DFT results

Task: estimate the r2SCAN+U result for ZnNiSi2O6 (C2/c, No. 15).
Answer: m_h at 2° to [001] 2.9 m_0, effective mass of holes in the b direction 9.3 m_0 and effective hole mass along a direction tilted 2° from the normal to the b–c plane 38 m_0

Q: What does r2SCAN give for SrMnPuO6 (P-31c, No. 163)?
A: The hole effective mass m_h* in the (001) plane is 11 m_0.

Task: estimate the r2SCAN+rVV10 result for Cs5GaBr6 (C2/m, No. 12).
Answer: effective hole mass 3° away from the [10−1] direction 4.2 m_0, effective hole mass 3° away from the [101] direction 11 m_0 and effective mass of holes in the b direction 44 m_0

Q: What does r2SCAN give for BaCd2(PO4)2 (R-3, No. 148)?
A: The hole effective mass m_h* in the (001) plane is 2.8 m_0 and the hole effective mass along c is 3.4 m_0.

Task: estimate the r2SCAN+U result for BiNiO3 (P-1, No. 2).
Answer: effective hole mass 24° away from the [10−1] direction 3.0 m_0, effective hole mass 14° away from the [101] direction 3.5 m_0 and m_h* (15° from b*) 3.9 m_0

Q: What does r2SCAN+U give for NiSbF5 (P-1, No. 2)?
A: The effective hole mass 25° away from the [11−1] direction is 1.9 m_0, the effective hole mass 10° away from the [1−1−1] direction is 7.1 m_0 and the effective hole mass 24° away from the [1−11] direction is 30 m_0.

Task: estimate the r2SCAN+rVV10 result for Sr5Sn2Te2 (Cmce, No. 64).
Answer: hole effective mass along c 0.63 m_0, effective mass of holes in the b direction 0.69 m_0 and a-axis hole effective mass 28 m_0

Q: What does r2SCAN give for CuScGeSe3 (Cmcm, No. 63)?
A: The a-axis hole effective mass is 0.33 m_0 and the hole effective mass along c is 0.91 m_0.

Q: What does r2SCAN give for SrMg2TcN4 (Pmn21, No. 31)?
A: The hole effective mass along c is 3.8 m_0, the a-axis hole effective mass is 4.8 m_0 and the effective mass of holes in the b direction is 10 m_0.

Task: estimate the r2SCAN+U result for Fr2KNiF6 (I4/mmm, No. 139).
Answer: hole effective mass along c 2.0 m_0

Task: estimate the r2SCAN+rVV10 result for hungchaoite (MgB4O5(OH)4·7H2O).
Answer: effective hole mass 2° away from the [011] direction 5.8 m_0

Q: What does r2SCAN give for K2CdCr2O8·2H2O (P-1, No. 2)?
A: The m_h* (9° from a) is 2.5 m_0, the m_h* (22° from b*) is 3.8 m_0 and the effective hole mass 9° away from the [01−1] direction is 6.2 m_0.

Task: estimate the r2SCAN result for Zn3V2O8 (Cmce, No. 64).
Answer: a-axis hole effective mass 1.3 m_0, hole effective mass along c 1.7 m_0 and effective mass of holes in the b direction 5.3 m_0

Q: What does r2SCAN+rVV10 give for CuC6N2H4SCl (Ima2, No. 46)?
A: The effective mass of holes in the b direction is 2.9 m_0 and the a-axis hole effective mass is 13 m_0.

Q: What does r2SCAN give for AcHSe (P63/mmc, No. 194)?
A: The hole effective mass m_h* in the (001) plane is 1.4 m_0 and the hole effective mass along c is 1.9 m_0.

Task: estimate the r2SCAN+rVV10 result for GaI2 (C2/m, No. 12).
Answer: m_h at 25° to [001] 0.55 m_0, effective mass of holes in the b direction 1.4 m_0 and effective hole mass 6° away from the [101] direction 1.7 m_0

Task: estimate the r2SCAN result for K2LiAsO4 (C2/m).
Answer: m_h at 16° to [001] 7.1 m_0 and m_h* perpendicular to that direction 25 m_0

Task: estimate the r2SCAN+U+rVV10 result for RbMnBr3 (P63/mmc).
Answer: hole effective mass m_h* in the (001) plane 1.8 m_0 and hole effective mass along c 17 m_0

Q: What does r2SCAN+rVV10 give for Tl2SrPuSe4 (P2/m, No. 10)?
A: The hole effective mass at 8° from the normal to the ab plane is 0.60 m_0, the effective mass of holes in the b direction is 1.0 m_0 and the m_h* (8° from a) is 2.7 m_0.